Within r²SCAN+rVV10, the monoclinic As2Se3 (010)/half-Heusler HoNiSb (110) interface is found to have a work of separation W_sep of 1.23 J/m2, a minimum distance across the interface d_min of 2.34 angstrom and a potential step due to the interface dipole of 0.94 eV.
Within r²SCAN+rVV10, the orthorhombic LaGaO3 (100)/cubic AgCl (110) interface is found to have a work of separation W_sep of 1.21 J/m2, a minimum distance across the interface d_min of 2.15 angstrom and a potential step due to the interface dipole of 0.250 eV.
Within r²SCAN+rVV10, I4/mcm W5Si3(110) on Ibam Ba2ZnSb2(010) (remark: this method failed a lab check: work of separation) is found to have a work of separation W_sep of 1.45 J/m2.
Within r²SCAN+rVV10, the monoclinic CuAl (001)/trigonal Ge2Sb2Te5 (0001) interface (remark: this method failed a lab check: work of separation) is found to have a work of separation W_sep of 0.899 J/m2.
the cubic RuAl (111)/orthorhombic FeP2 (010) interface was studied in r²SCAN+rVV10 (remark: this method failed a lab check: work of separation), where its work of separation W_sep equals 4.23 J/m2.
Within r²SCAN+rVV10, the tetragonal Co2B (110)/L10 MnPt (110) interface is found to have a work of separation W_sep of 3.88 J/m2, a minimum distance across the interface d_min of 2.46 angstrom and a V_CPD of 0.259 eV.
Pm-3m BaNbO3(100) on P21/m MoTe2(001) was studied in r²SCAN+rVV10, where its work of separation W_sep equals 1.08 J/m2, its minimum distance across the interface d_min equals 3.28 angstrom and its V_CPD equals -2.59 eV.
Within r²SCAN+rVV10, the rock-salt LiI (111)/enargite-type Cu3PSe4 (010) interface is found to have a work of separation W_sep of 0.338 J/m2, a minimum distance across the interface d_min of 2.58 angstrom and a potential step due to the interface dipole of 0.200 eV.
the cubic HfRu (110)/cubic PbSe (100) interface was studied in r²SCAN+rVV10 (remark: this method failed a lab check: work of separation), where its work of separation W_sep equals 2.26 J/m2.
the cubic CaTe (100)/cubic PbS (100) interface was studied in r²SCAN+rVV10, where its work of separation W_sep equals 0.438 J/m2, its minimum distance across the interface d_min equals 2.98 angstrom and its potential step due to the interface dipole equals -0.0269 eV.
Within r²SCAN+rVV10, Pnma Ca3SiO(100) on Pnma Sb2S3(100) is found to have a work of separation W_sep of 1.45 J/m2 and a minimum distance across the interface d_min of 2.23 angstrom.
Within r²SCAN+rVV10, the cubic GaSb (111)A/rhombohedral MoS2 (0001) interface is found to have a work of separation W_sep of 0.36 J/m2, a minimum distance across the interface d_min of 3.21 angstrom and a potential step due to the interface dipole of -0.64 eV.